{"formula": "Ba2Pt2Zn", "sg": "#166", "xc": "HSE06", "conventional cell volume (hexagonal axes, 15 atoms) [Å³]": 519.2}
{"formula": "CuBiTe", "sg": "Pmn21", "xc": "SevenNet-0 (machine-learned potential)", "remark": "doubtful: it relaxed to a cell whose proportions differ from the given one's by over 8%", "unit cell volume [Å³]": 153.5, "number of formula units Z": 2, "volume per atom [Å³]": 25.58}
{"formula": "La2S2Te", "sg": "#71", "xc": "MACE-MPA-0 (machine-learned potential)", "volume of the conventional unit cell (Z = 2) [Å³]": 362.9}
{"formula": "KZnAuSe2", "sg": "#67", "xc": "r2SCAN", "volume of the conventional unit cell (Z = 4) [Å³]": 538.7}
{"formula": "anti-NiAs-type NbN", "xc": "PBEsol", "cell volume [Å³]": 41.70, "number of formula units Z": 2}
{"formula": "Hf8NbC6", "sg": "C2/m", "xc": "PET-OMAD-S (machine-learned potential)", "volume of the unit cell (30 atoms) [Å³]": 432.3}
{"formula": "NaCa3SbO6", "sg": "#167", "xc": "r2SCAN", "unit-cell volume (hexagonal axes, 66 atoms) [Å³]": 855.4}
{"formula": "Mg2Mn2AsP", "sg": "Pnma", "xc": "PBE", "conventional cell volume [Å³]": 370.8, "number of formula units Z": 4}
{"formula": "ZrTiN", "sg": "#31", "xc": "BLYP", "unit cell volume (Z = 2) [Å³]": 89.21}
{"formula": "Ti3HfC4", "sg": "Cmmm", "xc": "TM", "volume of the conventional unit cell [Å³]": 170.7, "number of formula units Z": 2}
{"formula": "KInSe2", "sg": "I4/mcm", "xc": "r2SCAN+rVV10", "volume of the conventional unit cell (Z = 4) [Å³]": 445.6}
{"formula": "MgHgO2", "sg": "R-3m", "xc": "PBEsol+D3(BJ)", "volume of the conventional unit cell (hexagonal axes, 12 atoms) [Å³]": 155.9, "volume per atom [Å³]": 12.99}
{"formula": "MgNi2Mn3O8", "sg": "#10", "xc": "r2SCAN+U", "cell volume V [Å³]": 148.0, "number of atoms in the cell": 14}
{"formula": "Cd3S2Se", "sg": "#156", "xc": "PBE", "unit-cell volume [Å³]": 163.7, "number of formula units Z": 1}
{"formula": "2H-CuAlO2", "sg": "#194", "xc": "r2SCAN", "volume of the unit cell [Å³]": 79.20, "number of formula units Z": 2, "volume per atom [Å³]": 9.900}
{"formula": "RbCsZnO2", "sg": "I4mm", "xc": "SevenNet-l3i5 (machine-learned potential)", "unit-cell volume [Å³]": 262.3, "number of formula units Z": 2, "volume per atom [Å³]": 26.23}